Simulation summary

At the r²SCAN level, cubic ThIrB in P213 shows a cell volume of 212.8 Å³ and a number of formula units Z of 4.